First-principles data

ZrGeO4(001)/SiO2(001) (I-42d) by r²SCAN+rVV10 => shortest interatomic distance across the interface 1.67 Å, interfacial dipole shift -1.88 eV
Bi12SiO20(100)/Nb2O5(111) by r²SCAN+rVV10 => work of separation 1.17 J/m^2, shortest interatomic distance across the interface 1.89 Å
CaZn2 [P63/mmc] by r²SCAN => total magnetic moment per atom 0.00 μ_B/atom
Ta2V3Ga [R-3m] by r²SCAN => average atomic basin volume of tantalum from Bader analysis 17.9 Å3, average atomic basin volume of vanadium from Bader analysis 12.6 Å3, average atomic basin volume of gallium from Bader analysis 16.0 Å3
ZnGeSe3 [R-3] by GGA-PBEsol => bulk modulus B0 36 GPa
PtGeSeS2 [C2/m], at 300 K by r²SCAN+rVV10 => lattice thermal conductivity 16 W/mK, κ_lat without phonon-isotope scattering 17 W/mK, κ_lat (grain size 100 nm) 8.5 W/mK, phonon thermal diffusivity Dph 9.9 mm²/s, ρc_v 1.65 MJ/(m³ K), anharmonic phonon line width in % of frequency (heat-capacity-weighted average) 0.59
Mn2CoAl [F-43m], +3% biaxial strain in the (110) plane, other dimensions held by PET-OMat-S+D3(BJ) (machine-learned potential) => softest optical mode frequency at q = 0 (negative if unstable) 210.3 cm⁻¹
hollandite-type MnO2 by r²SCAN+U => u_rms,∥c(Mn, 298 K) 0.049 Å, rms vibrational amplitude of manganese in a direction perpendicular to c at 298 K 0.060 Å, u_rms,∥c(O, 298 K) 0.061 Å, rms vibrational amplitude of oxygen in a direction perpendicular to c at 298 K 0.073 Å
paramelaconite (Cu4O3) by r²SCAN => spacing between the uppermost valence band and the next one of like spin 0.00 eV
VOCl [Pmmn] by r²SCAN+U+rVV10 => site magnetic moment (max.) 1.51 Bohr magnetons, magnetisation μ0M 0.00 T, energy change from FM to the most stable non-FM ordering -13 meV per magnetic atom; vs experiment: ordered moment = 1.48 μB (orthorhombic, for V, 4 K)
MgSeO4 [I-4] by r²SCAN => effective mass of conduction electrons within the a–b plane 0.69 m_0, c-axis electron effective mass 0.65 m_0
SiO2(100) (P41212)/GaAs(110) by r²SCAN+rVV10 => shortest interatomic distance across the interface 1.83 Å